Within DD-RSH-CAM, Ni at an interstitial site in polar orthorhombic zirconium dioxide is found to have a zero phonon line (hole capture at charge +1) of 4.65 eV, a relaxation energy (hole capture at charge +1) of 1.65 eV, an emission peak if radiative (hole capture at charge +1) of 3.00 eV and an emission width at 300 K (hole capture at charge +1) of 0.80 eV. Within r2SCAN+rVV10 with HSE06 band edges, a Hg self-interstitial in trigonal MgHgSe₂ in P3m1 (remark: further charges may be stable) is found to have a zero phonon line (hole capture at charge 0) of 0.74 eV, a relaxation energy (hole capture at charge 0) of 0.36 eV, a mean phonon energy (hole capture at charge 0) of 20 meV, a lower bound on the Huang Rhys factor (hole capture at charge 0) of 17.8, a classical barrier to nonradiative capture (hole capture at charge 0) of 0.10 eV and an emission peak if radiative (hole capture at charge 0) of 0.38 eV. Within r2SCAN with HSE06 band edges, a Cd monovacancy in orthorhombic CdBeS₂ in Pna2₁ (remark: further charges may be stable) is found to have a zero phonon line (electron capture at charge -1) of 2.22 eV, a relaxation energy (electron capture at charge -1) of 0.43 eV, a mean phonon energy (electron capture at charge -1) of 51 meV, a lower bound on the Huang Rhys factor (electron capture at charge -1) of 8.4, a classical barrier to nonradiative capture (electron capture at charge -1) of 1.87 eV and an emission peak if radiative (electron capture at charge -1) of 1.79 eV. Within r2SCAN with HSE06 band edges, an O monovacancy in tetragonal Ba₄Hf₃O₁₀ in I4/mmm (Wyck. 4e, frac. coords [0, 0, 0.07]) (remark: further charges may be stable) is found to have a zero phonon line (hole capture at charge +1) of 3.33 eV, a relaxation energy (hole capture at charge +1) of 0.90 eV, a mean phonon energy (hole capture at charge +1) of 53 meV, a lower bound on the Huang Rhys factor (hole capture at charge +1) of 17.1, a classical barrier to nonradiative capture (hole capture at charge +1) of 1.63 eV and an emission peak if radiative (hole capture at charge +1) of 2.43 eV.